According to r²SCAN, Al2O3 [Pna21] has a net moment m per formula unit of 0.00 Bohr magnetons.
According to r²SCAN, U3ZrN4Te2 [P4/mmm] has a net moment m per formula unit of 6.0 Bohr magnetons.
According to r²SCAN, Ti₃MoNi [#160] has a net moment m per formula unit of 0.00 Bohr magnetons.
According to r²SCAN, FeCo₃Pt₂Ni₆ [#71] (remark: another spin order may be lower) has a net moment m per formula unit of 13.99 Bohr magnetons.
At the PBEsol level, CaRhO₃ [#63] shows a net moment m per formula unit of 0.00 Bohr magnetons.
According to r2SCAN+rVV10, Ag₂PbIrBr₈ [#10] has a net moment m per formula unit of 0.37 Bohr magnetons.
At the r2SCAN+rVV10 level, RbSr₅Cr₈P₈ [#123] shows a net moment m per formula unit of 0.00 Bohr magnetons.
At the r2SCAN+rVV10 level, Ba2N [R-3m] shows a net moment m per formula unit of 0.00 Bohr magnetons.
According to r²SCAN, Mn₃GeN [#140] has a net moment m per formula unit of 3.2 Bohr magnetons.
According to PBE0, hexagonal Laves phase ScFe₂ [#194] has a net moment m per formula unit of 3.94 Bohr magnetons.
According to r²SCAN, Hf₃CTe [#63] has a net moment m per formula unit of 0.00 Bohr magnetons.
According to AM05+U, GdCuOSe [#129] (remark: other calculations of this phase find no net moment) has a net moment m per formula unit of 7.00 Bohr magnetons.
According to r2SCANh, Li3Al3Se4S2 [Fdd2] has a net moment m per formula unit of 0.00 Bohr magnetons.
At the PBEsol level, AgMnZrS₄ [#74] (remark: not the ground state) shows a net moment m per formula unit of 3.77 Bohr magnetons.
According to PBEsol, K2TiF5 [Immm] (remark: another spin order may be lower) has a net moment m per formula unit of 1.00 Bohr magnetons.
At the r2SCAN+rVV10 level, Ta₈Nb₈InSe₇ [#99] shows a net moment m per formula unit of 0.00 Bohr magnetons.